| formula | symmetry | theory | remark | B/G | longitudinal elastic wave velocity (vl) [km/s] | speed of sound (transverse waves) [km/s] | Debye velocity [km/s] | Debye temperature (ΘD) [K] | κ_min [W m⁻¹ K⁻¹] |
|---|---|---|---|---|---|---|---|---|---|
| TaW2Mo | Immm | r2SCAN meta-GGA | metallic, and in good metals electrons carry most of the heat | 2.21 | 5.23 | 2.78 | 3.10 | 365 | 0.93 |
| TlC3ON3 | C2/c | r2SCAN meta-GGA | - | 1.77 | 2.39 | 1.36 | 1.51 | 178 | 0.45 |